DFT results

At the r2SCAN level, monoclinic Sr2AgSbO6 (space group P21/c) (at T = 300 K) shows a lattice thermal conductivity within one 100 nm grain (a) of 4.0 W/(m K), a lattice thermal conductivity within one 100 nm grain (b) of 3.5 W/(m K) and a lattice thermal conductivity within one 100 nm grain (c) of 2.9 W/(m K).
At the r2SCAN+rVV10 with HSE06 band edges level, a silver aluminum selenide (103) [I-42d]/silver indium selenide (103) [I-42d] stack (remark: not checked against measurements) shows a valence offset (film less substrate) of -0.40 eV and a conduction offset (film less substrate) of 1.03 eV.
At the r2SCAN+rVV10 level, hexagonal Pr5Bi3 (space group P63/mcm) shows a colour CIELAB (L*) of 68, a colour CIELAB (a*) of 3, a colour CIELAB (b*) of -6 and a colour CIELAB (C*) of 6.
According to r2SCAN+rVV10, NbRuTe2 (space group P21/c) has a states at the Fermi level of 0.84 per eV per atom.
According to r2SCAN, the (112) tetragonal Rh2CrSn surface (space group I4/mmm) (top layer Rh2CrSn, then Rh2CrSn) has a moment within spheres of topmost atoms (Cr) of 3.39 μB.
At the r2SCAN+rVV10 level, molybdenum phosphide (10-10) [P-6m2] with a gadolinium antimonide (100) [Fm-3m] overlayer shows a work of separation of 1.53 J/m², a shortest distance across of 3.08 Å and a contact potential of -1.32 eV.
According to r2SCAN+SOC, monoclinic C8H7N3OS (space group P21/c) has a r2SCAN gap with the coupling of 2.20 eV.
At the r2SCAN level, monoclinic Y6Cu2S (space group P21/c) shows a mean Bader basin volume (Y) of 22.9 Å³, a mean Bader basin volume (Cu) of 35.8 Å³ and a mean Bader basin volume (S) of 26.2 Å³.
According to r2SCAN, tetragonal Sr2Au5Al (space group I4mm) has a theoretical band gap with spin-orbit coupling of 0.00 eV.
At the r2SCAN+SOC level, tetragonal lead diselenide (space group I4/mcm) (remark: The undoped crystal's own electrons and holes change the coefficient by 10 μV/K or more up to 10²⁰ per cm³ at 300 K, up to 10²⁰ at 600 K and up to 10²⁰ at 900 K, and the second set's often at heavier doping and lower temperature too. Those values, of which some even have their sign reversed, hang on the overlap, and on giving electrons and holes the same relaxation time. r2SCAN can close a real gap. HSE06 gives these bands no gap) shows a undoped conductivity over relaxation time (300 K) of 7.9 ×10¹⁸ per Ω m s, a undoped conductivity over relaxation time (600 K) of 11 ×10¹⁸ per Ω m s and a undoped conductivity over relaxation time (900 K) of 16 ×10¹⁸ per Ω m s.
According to MS-PBEl, tetragonal HfMo23Ge8 (space group I-4m2) has a density of states within about 0.4 eV of the Fermi level of 0.483 states/eV per atom.
At the HSE06 level, tetragonal ordered Mg0.5Zn0.5S (space group I-42d) (+3% [110] uniaxial strain) shows a theoretical band gap of 3.76 eV.